DFT results

Compound & Space group & Functional & Polycrystalline P-wave velocity V$_P$ [km/s] & Polycrystalline shear wave velocity v$_s$ [km/s] & Debye characteristic temperature from elastic data [K] \\
\hline
monoclinic SrAg$_3$As$_2$ & C2/m & r2SCAN+rVV10, from the elastic constants & 3.77 & 1.87 & 225 \\